Mo2VFrO8 in P-3m1; r²SCAN+U; heat of formation: -2.17 eV atom⁻¹
PuCaTe2 in P-3m1; r²SCAN+rVV10; heat of formation: -1.69 eV atom⁻¹